Simulation summary

* Co4GeAs3 [Pm]: r²SCAN principal EFG component V_zz at the Ge site 8.62 ×10²¹ V/m², EFG asymmetry parameter η at the Ge site 0.81, magnitude of e²qQ/h at the Ge site 40.8 MHz, highest pure quadrupole resonance frequency of germanium 6.43 MHz